Calculated properties

F3Ge3O4P [P1, no. 1] was studied in DFT-r2SCAN, where its maximum phonon wavenumber equals 1118 cm-1, its maximum ωLO(Γ) equals 1118 cm-1, its DOS-weighted average phonon frequency ωav equals 350 cm-1, its Debye temp. (from avg. phonon frequency) equals 672 K, its widest phononic band gap equals 324 cm-1 and its zero-point energy (ZPE) equals 65.1 meV/atom.
Within r2SCAN-L, a Zn_Ga center in BiGaO6Te [P312, no. 149] (1 out of 6) (remark: doubtful: it includes the strain energy of another functional's geometry) is found to have an energy of substitution of 2.61 eV.
Cr3Ge [Pm-3n] was studied in DFT-r2SCAN, where its average Bader volume per Cr atom equals 11.5 Å^3 and its average Bader volume per Ge atom equals 16.6 Å^3.
Within DFT-r2SCAN, Al2O7SiSr2 [P21, no. 4] is found to have a ΔEf of -3.33 eV/atom. When Al2O7SiSr2 (P-421m) is measured, the formation enthalpy is -941.83 kcal/mol (298 K).
Within r2SCAN+U, Cu2NiAsO6 [C2/c] is found to have an electric field gradient (EFG) Vzz at copper nuclei of -16.9 ×10²¹ V/m², a copper electric field gradient (EFG) asymmetry parameter of 0.17, a Cu quadrupolar coupling constant CQ (absolute value) of 90.0 MHz, a highest nuclear quadrupole resonance frequency of copper of 45.2 MHz, an electric field gradient (EFG) Vzz at nickel nuclei of -3.62 ×10²¹ V/m² and a nickel electric field gradient (EFG) asymmetry parameter of 0.00.
A Sb_Al center in Al2GaSb3 [Cc, no. 9] (4a (0.0, 0.42, 1.0)) was studied in DFT-HSE06, where its ε(+2/+1) − Ev equals 0.58 eV, its Ec − ε(+2/+1) equals 1.01 eV, its ε(+1/0) − Ev equals 0.92 eV, its Ec − ε(+1/0) equals 0.67 eV, its ε(0/-1) − Ev equals 1.56 eV and its Ec − ε(0/-1) equals 0.02 eV.
Within DFT-r2SCAN, AgPd6Rh [P4/mmm, no. 123] is found to have a saturation magnetisation μ_0M_s of 0.34 T and a spin polarization at EF of -71 %.
bismuth(III) selenite [P21/c, no. 14] was studied in r2SCAN+rVV10, where its mass density equals 6.32 g/cm³, its energy above the lowest-energy combination of other phases equals -50 meV/atom and its E_coh equals 3.88 eV/atom.